trigonal PtBaTeO6 [P312, No. 149] by r²SCAN => vibrational free energy (50 K) 69 meV/atom, vibrational free energy (100 K) 66 meV/atom, vibrational free energy (200 K) 56 meV/atom, vibrational free energy (298 K) 39 meV/atom, vibrational free energy (600 K) -50 meV/atom, vibrational free energy (1000 K) -223 meV/atom
orthorhombic HgInLaS3 [Cmcm, No. 63], -1% uniaxial strain along [100] by r²SCAN => lattice constant a 4.235 Å, lattice constant b 14.88 Å, lattice constant c 10.75 Å, density 5.395 g/cm³, mean distance to the nearest neighbour 2.589 Å, shortest distance from In to its first shell of neighbours 2.751 Å
monoclinic La8P4Se3 [C2/m, No. 12] by r²SCAN+rVV10 => electrons outside the atoms per formula unit 0.26
orthorhombic Rh3Fe5 [Cmmm, No. 65] by r²SCAN => states at the Fermi level per eV per atom of its element (Fe 3d) 0.29, states at the Fermi level per eV per atom of its element (Rh 4d) 0.11